{"formula": "WNbS3Se", "sg": "P21/m, monoclinic", "xc": "PBEsol+DMFT", "electronic heat capacity coefficient γ [mJ/(mol K²)]": 5.970}
{"formula": "amorphous Al0.56Hf0.44O1.594N0.084", "xc": "r2SCAN+rVV10", "remark": "a learned potential made the glass", "vibrational entropy at 300 K [k_B per atom]": 1.98, "zero-point energy [meV/atom]": 80.0}
{"formula": "amorphous (ZnO)0.654(Ga2O3)0.235(HfO2)0.111", "xc": "r2SCAN+rVV10", "remark": "a learned potential made the glass", "vibrational entropy at 300 K [k_B per atom]": 2.61, "zero-point energy [meV/atom]": 63.9}
{"formula": "Cu3Ag2Co3", "sg": "P3m1, trigonal", "xc": "PBEsol+DMFT", "electronic heat capacity coefficient γ [mJ/(mol K²)]": 101.12}
{"formula": "In2CuSeS3", "sg": "P1, triclinic", "xc": "r2SCAN", "isochoric heat capacity (50 K) [J/(mol K)]": 59.5, "isochoric heat capacity (100 K) [J/(mol K)]": 107.1, "isochoric heat capacity (200 K) [J/(mol K)]": 149.8, "isochoric heat capacity (298 K) [J/(mol K)]": 162.4, "isochoric heat capacity (600 K) [J/(mol K)]": 171.5, "isochoric heat capacity (1000 K) [J/(mol K)]": 173.6}
{"formula": "Ni2Ac2Br", "sg": "R-3m, rhombohedral", "xc": "r2SCAN+rVV10", "energy above hull [meV/atom]": 0.0, "cohesive energy [eV/atom]": 4.65, "states at Fermi level [per eV per atom]": 0.76, "unenhanced Sommerfeld coefficient [mJ/(mol K²)]": 8.90, "density [g/cm³]": 8.19, "formation energy with spin-orbit coupling [eV/atom]": -0.851}
{"formula": "dhcp Pd", "xc": "PET-OMAD-S (machine-learned potential)", "lowest optical phonon at the zone centre (negative if imaginary) [cm⁻¹]": 51.84, "mean linear thermal expansion coefficient at 300 K [10⁻⁶/K]": 11.52, "mean Grüneisen parameter at 300 K": 2.521, "heat capacity at constant pressure at 300 K [J/(mol K)]": 24.49, "entropy at 298.15 K [J/(mol K)]": 36.01, "measured": "Pd (Fm-3m): Grüneisen parameter = 2.28, heat capacity = 25.8 J/(mol K) (273 to 373 K, mean, 99.5% commercial purity), standard entropy = 37.8 J/(mol K) (298 K); Pd (fcc, Fm-3m): linear thermal expansion coefficient = 11.1 10⁻⁶/K (293 to 373 K)"}
{"formula": "Bi3Sn4In4", "sg": "P-1, triclinic", "xc": "r2SCAN+rVV10", "energy above hull [meV/atom]": 69, "cohesive energy [eV/atom]": 2.87, "states at Fermi level [per eV per atom]": 0.47, "unenhanced Sommerfeld coefficient [mJ/(mol K²)]": 12.3, "density [g/cm³]": 8.32, "formation energy with spin-orbit coupling [eV/atom]": 0.051}